Computed values

| crystal | symmetry | system | method | result |
|---|---|---|---|---|
| AlB | R-3m | - | r²SCAN | density of states within about 0.2 eV of the Fermi level 0.182 states/eV per atom; mean Fermi velocity 13.76 10⁵ m/s; shear modulus (Hill average) 97.06 GPa; Young's modulus (Hill average) 239.4 GPa; elastic constant C11 388.0 GPa; elastic constant C12 61.16 GPa |
| Cu3Au-type Ir3V | - | under 3 GPa | r²SCAN | density of states within about 0.2 eV of the Fermi level 0.476 states/eV per atom; mean Fermi velocity 5.262 10⁵ m/s |
| ZrCuZn2 | F-43m | - | rSCAN | density of states within about 0.2 eV of the Fermi level 0.329 states/eV per atom; mean Fermi velocity 6.910 10⁵ m/s |
| In4GaPSb4 | R3m | - | r²SCAN | density of states within about 0.2 eV of the Fermi level 0.031 states/eV per atom; shear modulus (Hill average) 25.33 GPa; Young's modulus (Hill average) 64.70 GPa; elastic constant C11 85.34 GPa; elastic constant C12 31.00 GPa; elastic constant C13 26.85 GPa |